- largely disordered Ca/amorphous ZrO2, with 7 interfacial O atoms per nm²: r2SCAN (remark: a learned potential made the glass) work function of the metal surface exposed by separating the interface 3.109 eV